r²SCAN+rVV10 shifted to the HSE06 gap predicts that triclinic C11H15CuN3O5 [#2] has a RI at 589 nm (vibration direction 34° from a) of 1.52, an index of refraction at 589 nm along a principal axis tilted 55° from b of 1.79 and a refractive index at 589 nm at 32° to the c axis of 1.95.